DFT results

Crystal & Space group & System & Theory & Remark & Result \\
\hline
Ti5C2S & Pmmn & - & DFT-r2SCAN & - & ρ_calc 4.50 g/cm³; energy relative to competing phases 94 meV per atom; E_coh per atom 6.12 eV per atom; electronic density of states at the Fermi level N(EF) 0.66 per eV per atom \\
delta-strontium metasilicate & - & conduction-band electrons & r2SCAN+SOC & - & absolute Seebeck coefficient S(T = 900 K) at doping level N = 1e+18 cm⁻³ -544 uV/K; absolute Seebeck coefficient S(T = 900 K) at doping level N = 1e+19 cm⁻³ -347 uV/K; absolute Seebeck coefficient S(T = 900 K) at doping level N = 1e+20 cm⁻³ -163 uV/K \\
Ga5As3S3 & Pmm2 & - & DFT-r2SCAN & signs depend on the cell's orientation & electronic contribution to the Pockels coefficient r51 -2.44 pm/V; electronic contribution to the Pockels coefficient r23 2.61 pm/V; electronic contribution to the Pockels coefficient r42 2.51 pm/V; electronic contribution to the Pockels coefficient r13 -2.34 pm/V; electronic contribution to the Pockels coefficient r33 -0.11 pm/V \\
tin(II) tungstate & Ama2 & - & r2SCANh & - & ε(0) 81.7 \\
Mg2PdIn & P4/mmm & - & DFT-r2SCAN & - & real part of the dielectric function at 633 nm -24; optical dielectric constant (imaginary part, 633 nm) 15 \\
Y2Mo3O12 & P-421m & - & DFT-r2SCAN & - & number of 4d electrons per yttrium atom in filled states 1.1; VBM-referenced center of mass of the occupied Y 4d partial DOS -2.75 eV; number of 4d electrons per molybdenum atom in filled states 3.4; VBM-referenced center of mass of the occupied Mo 4d partial DOS -3.56 eV; number of 2p electrons per oxygen atom in filled states 4.8; VBM-referenced center of mass of the occupied O 2p partial DOS -1.86 eV \\
ZrNi4Au & F-43m & - & PBEsol+DMFT & - & largest paramagnetic-state d-shell local moment at long times 0.112 Bohr magnetons; largest instantaneous d-electron local moment 1.014 Bohr magnetons; m*/m_band 1.572 \\
CaCoMnGe2 & I-4m2 & - & mBEEF & doubtful: it includes the strain energy of another functional's geometry & enthalpy of formation -0.39 eV per atom \\
orthorhombic silicon diphosphide & Pbam & S_{P}, Wyckoff position 4h (0.04, 0.88, 0.5) & r2SCAN+rVV10 with HSE06 band edges & - & transition level ε(+1/0) measured from the VBM 1.82 eV; transition level ε(+1/0) measured down from the CBM 0.05 eV \\
CsKNaI3 & P21/m & - & r2SCAN+rVV10 & - & number of 5p electrons per cesium atom in filled states 6.0; VBM-referenced center of mass of the occupied Cs 5p partial DOS -7.21 eV; number of 3p electrons per potassium atom in filled states 6.0; VBM-referenced center of mass of the occupied K 3p partial DOS -12.65 eV; number of 5p electrons per iodine atom in filled states 5.7; VBM-referenced center of mass of the occupied I 5p partial DOS -0.80 eV \\
strontium tungsten oxide & P4/nbm & holes in the valence band & HSE06+SOC & - & absolute Seebeck coefficient S(T = 300 K) at doping level N = 1e+18 cm⁻³ 796 uV/K; absolute Seebeck coefficient S(T = 300 K) at doping level N = 1e+19 cm⁻³ 597 uV/K; absolute Seebeck coefficient S(T = 300 K) at doping level N = 1e+20 cm⁻³ 400 uV/K; absolute Seebeck coefficient S(T = 300 K) at doping level N = 1e+21 cm⁻³ 208 uV/K \\
Al3BC3 & P63cm & Si_{Al}, under growth conditions most conducive to the defect, on the 2a site at (0, 0, 0) & r2SCAN with HSE06 band edges & - & formation energy (charge +1, Fermi level at VBM) -0.65 eV \\
AgCd2InSe4 & I-42m & Y_{Cd} & r2SCAN+rVV10 with HSE06 band edges & - & transition level ε(+1/0) measured from the VBM 1.18 eV; transition level ε(+1/0) measured down from the CBM 0.01 eV \\
NiGeSe & P21/c & - & DFT-r2SCAN & - & average Ni Bader charge 0.05 e; average Ge Bader charge 0.45 e; average Se Bader charge -0.50 e \\
La15Mg4In & P4/mmm & - & DFT-r2SCAN & - & average volume per atom 33.6 Å^3/atom \\
V6Cr3Mn & P21/m & non-spin-polarized & DFT-r2SCAN & - & bulk modulus K 230 GPa \\